First-principles data

Task: estimate the HSE06 result for monoclinic telluric acid (H6TeO6).
Answer: theoretical band gap 5.51 eV

Q: What does PBEsol give for RbAcSeTe (No. 160)?
A: The lowest optical phonon at the zone centre (negative if imaginary) is 59.82 cm⁻¹, the mean electronic relative permittivity is 5.510, the long-wavelength refractive index (mean over directions) is 2.347 and the birefringence (extraordinary less ordinary index) is -0.318.

Q: What does r²SCAN give for Ca2IrGa3 (No. 194)?
A: The bulk modulus is 84 GPa.

Task: estimate the r2SCAN+rVV10 result for cubic Nb(110) on top of rhombohedral Bi2GeTe4(0001).
Answer: shortest distance across 2.73 Å and interface dipole 0.168 eV

Task: estimate the r2SCAN+rVV10 result for amorphous B49Si40P11 oxide (remark: a learned potential made the glass).
Answer: density 2.137 g/cm³, Young's modulus 46.973 GPa, mean coordination of the cations 3.564, mean bond length 1.504 Å and formation energy -2.678 eV/atom

Q: What does r2SCAN+rVV10 give for amorphous Si73H27 (2.090 g/cc) (remark: a learned potential made the glass)?
A: The Cahill-Pohl minimum thermal conductivity at 300 K is 1.1 W/(m K), the Cahill-Pohl minimum thermal conductivity at high temperature is 1.3 W/(m K), the longitudinal speed of sound is 6.89 km/s and the transverse speed of sound is 3.95 km/s.

Task: estimate the r²SCAN result for Ca4Ti3SnSi4O20 (P-1).
Answer: elastic constant (C45) 23.6 GPa, elastic constant (C46) -9.6 GPa and elastic constant (C56) -16.7 GPa

Q: What does r²SCAN give for KCuAlF6 (No. 62)?
A: The electron effective mass is 16.00 m_e.

As measured, CsI (Pm-3m) has a refractive index of 1.7 (approximate).
Q: What does PBE0 give for CsCl-type CsI (Pm-3m) (remark: of the electrons alone, at long wavelengths)?
A: The refractive index is 1.74 and the birefringence is 0.000.

Task: estimate the r2SCAN+rVV10 result for cubic Ag(100) on top of tetragonal Ca4P2O(001) (remark: this method failed a lab check: work of separation).
Answer: work of separation 1.03 J/m²

Q: What does PBEsol give for ScNi4Cd (No. 216)?
A: The resistivity at 300 K is 12.4 μΩ cm.

Task: estimate the r2SCAN+rVV10 and r2SCAN result for SnSb2Te4 (No. 166).
Answer: mean electronic permittivity 41.07